DFT results

When LuNiBe$_{2}$Si (space group I4mm, no. 107) is calculated with DFT (r2SCAN), the total spin moment is 0.00 μB per formula unit. When RbNbO3 (space group P-1) is calculated with DFT (r2SCAN), the net moment is 0.00 μB/formula unit. We ran r²SCAN+U on CaV4O4(PO4)4 (space group P-1) and found that its total magnetic moment per formula unit is 2.00 μB. We ran optB86b-vdW on Mn6PbGe (space group P-6m2) (remark: another spin order may be lower) and found that its net moment is 9.62 μB/formula unit.